Formula  Space group  Method  Remark  Result
TiGaSi  Cmcm  SCAN+rVV10  -  unit-cell volume (Z = 4) 177.3 Å³; volume per atom 14.77 Å³
Na2InScSe4  I-4  PET-OMAD-S+D3(BJ) (machine-learned potential)  doubtful: it relaxed to a cell whose proportions differ from the given one's by over 8%  cell volume 421.8 Å³; number of formula units Z 2